DFT results

In3SbP2 (space group I-4m2); LDA+SOC; unit cell volume: 329.9 Å³; number of formula units Z: 2
Sc2GaN3 (space group P3m1); GGA-PBEsol; cell volume V: 158.4 Å³; number of atoms in the cell: 12
Al2Ir3Ti3 (space group P4/mmm); r²SCAN; volume of the conventional unit cell (16 atoms): 240.5 Å³; volume per atom: 15.03 Å³
magnesium aluminium oxide spinel (space group Fd-3m); rigid-ion Morse (force field); volume of the unit cell: 525.9 Å³; number of formula units Z: 8
Mo8YLa15O48 (space group Cm); HSE; conventional cell volume: 2317 Å³; number of formula units Z: 2
Hg3S2Te (space group Imm2); Stillinger-Weber (force field); volume of the unit cell (Z = 2): 331.7 Å³
L12 AuCu3 (space group Pm-3m); GGA-PBEsol; unit-cell volume (4 atoms): 51.10 Å³
TiZrSi2 (space group P21/m); GGA-PBEsol; cell volume V: 127.8 Å³; number of formula units Z: 2